Computed values

amorphous Sb9As7Se84 was studied in r2SCAN+rVV10 (remark: a learned potential made the glass), where its ε(0) equals 12.8.